Computed values

compound & space group & system & functional & result \\
\hline
C$_{18}$H$_{14}$CuN$_8$ & P$\bar{1}$ & (010) slab, N-terminated, with C (out of CH), N, H, H, C, C, H (out of CH), C, C, CNH, H, C and C beneath & r2SCAN+rVV10 & m$_{loc}$ of the uppermost Cu sites 0.69 Bohr magnetons \\
Ca2MnO4 & I4/mmm & (101) surface, ending in half a plane of O over Ca & r2SCAN+U & m$_{loc}$ of the uppermost Mn sites 2.43 Bohr magnetons \\
Gd2B4O9 & P-1 & (010) surface, ending in O over Gd & r²SCAN & m$_{loc}$ of the uppermost Gd sites 6.81 Bohr magnetons \\